Computed values

r2SCAN shifted to the HSE06 gap predicts that NpRb6O6 in R-3 has an onset of direct absorption at 1 per μm of 4.83 eV, a calculated onset above band gap of 1.35 eV, an onset of direct absorption at 10 per μm of 5.17 eV, a direct absorption at 589 nm of 0.00 per μm and an efficiency of an ideal solar cell 0.5 μm thick by direct absorption of 0.0 %.
r2SCAN shifted to the HSE06 gap gives Sr3YRhO6 in R-3c an onset of direct absorption at 1 per μm of 4.19 eV, a calculated onset above band gap of 0.11 eV, an onset of direct absorption at 10 per μm of 4.41 eV, a direct absorption at 589 nm of 0.00 per μm and an efficiency of an ideal solar cell 0.5 μm thick by direct absorption of 0.0 %.
r2SCAN+rVV10 shifted to the HSE06 gap gives C4H14I6N2Pb in P2_1/c an onset of direct absorption at 1 per μm of 2.86 eV, a calculated onset above band gap of 0.04 eV, an onset of direct absorption at 10 per μm of 3.39 eV, a direct absorption at 589 nm of 0.00 per μm and an efficiency of an ideal solar cell 0.5 μm thick by direct absorption of 6.3 %.
r2SCAN+rVV10 shifted to the HSE06 gap predicts that PtHBr in Ama2 has an onset of direct absorption at 1 per μm of 2.78 eV, a calculated onset above band gap of 0.20 eV, an onset of direct absorption at 10 per μm of 2.89 eV, a direct absorption at 589 nm of 0.00 per μm and an efficiency of an ideal solar cell 0.5 μm thick by direct absorption of 6.7 %.
r2SCAN+rVV10 shifted to the HSE06 gap gives C8H10CuN8O6 in P-1 an onset of direct absorption at 1 per μm of 3.49 eV, a calculated onset above band gap of 0.21 eV, an onset of direct absorption at 10 per μm of 4.30 eV, a direct absorption at 589 nm of 0.00 per μm and an efficiency of an ideal solar cell 0.5 μm thick by direct absorption of 1.0 %.
r2SCAN shifted to the HSE06 gap predicts that In2ScF5 in C2/c has an onset of direct absorption at 1 per μm of 3.40 eV, a calculated onset above band gap of 0.64 eV, an onset of direct absorption at 10 per μm of 3.48 eV, a direct absorption at 589 nm of 0.00 per μm and an efficiency of an ideal solar cell 0.5 μm thick by direct absorption of 1.4 %.
r2SCAN shifted to the HSE06 gap predicts that Cd2La3Sb3O14 in R-3m has an onset of direct absorption at 1 per μm of 4.56 eV, a calculated onset above band gap of 0.86 eV, an onset of direct absorption at 10 per μm of 5.11 eV, a direct absorption at 589 nm of 0.00 per μm and an efficiency of an ideal solar cell 0.5 μm thick by direct absorption of 0.0 %.
r2SCAN+U+rVV10 shifted to the HSE06 gap gives VBa2Br6 in P2_1/c an onset of direct absorption at 1 per μm of 5.12 eV, a calculated onset above band gap of 0.85 eV, an onset of direct absorption at 10 per μm of 5.94 eV, a direct absorption at 589 nm of 0.00 per μm and an efficiency of an ideal solar cell 0.5 μm thick by direct absorption of 0.0 %.
r2SCAN+rVV10 shifted to the HSE06 gap predicts that Rb2PtBr3Cl in Amm2 has an onset of direct absorption at 1 per μm of 4.52 eV, a calculated onset above band gap of 1.54 eV, an onset of direct absorption at 10 per μm of 4.72 eV, a direct absorption at 589 nm of 0.00 per μm and an efficiency of an ideal solar cell 0.5 μm thick by direct absorption of 0.2 %.
r2SCAN+U+rVV10 shifted to the HSE06 gap predicts that Sr2CrCl6 in P21/c has an onset of direct absorption at 1 per μm of 3.40 eV, a calculated onset above band gap of 0.06 eV, an onset of direct absorption at 10 per μm of 6.01 eV, a direct absorption at 589 nm of 0.00 per μm and an efficiency of an ideal solar cell 0.5 μm thick by direct absorption of 0.6 %.
r2SCAN+rVV10 shifted to the HSE06 gap gives C6H7NO6S2 in P-1 an onset of direct absorption at 1 per μm of 5.02 eV, a calculated onset above band gap of 0.05 eV, an onset of direct absorption at 10 per μm of 5.17 eV, a direct absorption at 589 nm of 0.00 per μm and an efficiency of an ideal solar cell 0.5 μm thick by direct absorption of 0.0 %.
r2SCAN+rVV10 shifted to the HSE06 gap gives NpHF6 in C2/m an onset of direct absorption at 1 per μm of 4.34 eV, a calculated onset above band gap of 0.63 eV, an onset of direct absorption at 10 per μm of 6.79 eV, a direct absorption at 589 nm of 0.00 per μm and an efficiency of an ideal solar cell 0.5 μm thick by direct absorption of 0.0 %.
r2SCAN+U shifted to the HSE06 gap gives MnLiKO2 in C2/m an onset of direct absorption at 1 per μm of 3.43 eV, a calculated onset above band gap of 0.14 eV, an onset of direct absorption at 10 per μm of 5.35 eV, a direct absorption at 589 nm of 0.00 per μm and an efficiency of an ideal solar cell 0.5 μm thick by direct absorption of 1.7 %.
r2SCAN+U shifted to the HSE06 gap predicts that V2O4F in Cc has an onset of direct absorption at 1 per μm of 2.89 eV, a calculated onset above band gap of 0.11 eV, an onset of direct absorption at 10 per μm of 4.32 eV, a direct absorption at 589 nm of 0.00 per μm and an efficiency of an ideal solar cell 0.5 μm thick by direct absorption of 5.7 %.
r2SCAN+U shifted to the HSE06 gap predicts that ZnUSbO6 in P-31c has an onset of direct absorption at 1 per μm of 4.24 eV, a calculated onset above band gap of 0.66 eV, an onset of direct absorption at 10 per μm of 4.80 eV, a direct absorption at 589 nm of 0.00 per μm and an efficiency of an ideal solar cell 0.5 μm thick by direct absorption of 0.0 %.
r2SCAN+rVV10 shifted to the HSE06 gap predicts that InLaPbCl6 in P-31c has an onset of direct absorption at 1 per μm of 4.38 eV, a calculated onset above band gap of 0.06 eV, an onset of direct absorption at 10 per μm of 4.61 eV, a direct absorption at 589 nm of 0.00 per μm and an efficiency of an ideal solar cell 0.5 μm thick by direct absorption of 0.0 %.